Calculated properties

## 2D heterostructure GaSe/MoSe$_2$
r2SCAN+rVV10 results
binding energy: 14.40 meV/Å²
spacing: 3.53 Å
interface dipole: -0.034 eV

## 2D heterostructure TiNBr/GaS
r2SCAN+rVV10 results
binding energy: 11.5 meV/Å²
spacing: 3.48 Å
interface dipole: -0.00721 eV